First-principles data

Compound & Symmetry & Functional & Result \\
\hline
Rh2PdSn & I4/mmm, no. 139 & r²SCAN & cell volume 123.3 Å³; number of formula units Z 2 \\
In4Al2AsPSb4 & C2, no. 5 & HSE & cell volume 723.6 Å³; number of atoms in the cell 24 \\
Hf3ZrSe8 & P-3m1 & PBE+D3(BJ) & cell volume 291.2 Å³; number of atoms in the cell 12 \\
IrPt3Sn8 & Pm-3m, no. 221 & GGA-PBEsol & cell volume 264.3 Å³; number of formula units Z 1 \\
K2PbCoO4 & I-4, no. 82 & r²SCAN+U & cell volume 270.6 Å³; number of atoms in the cell 16; volume per atom 16.91 Å³ \\
Ti2NbAlC2 & P63mc, no. 186 & r²SCAN+SOC & cell volume 154.7 Å³; number of atoms in the cell 12 \\
AlTaC2 & P4/mmm & r²SCAN+rVV10 & cell volume (Z = 1) 41.68 Å³ \\
CsRbGd2Se4 & P2/m & r²SCAN & cell volume 259.6 Å³; number of formula units Z 1 \\
Cu3TaSe2Te2 & Cmm2, no. 35 & PET-MAD-S 1.6 (machine-learned potential) & cell volume (Z = 2) 394.6 Å³ \\
fcc Cu & - & PBE+D3 & cell volume (4 atoms) 45.24 Å³; volume per atom 11.31 Å³ \\
Li2CdZnAs2 & R3m, no. 160 & GGA-PBEsol & cell volume (hexagonal axes, 18 atoms) 334.9 Å³; volume per atom 18.60 Å³ \\
LaAuO & P4/nmm, no. 129 & r²SCAN+rVV10 & cell volume 121.8 Å³; number of atoms in the cell 6 \\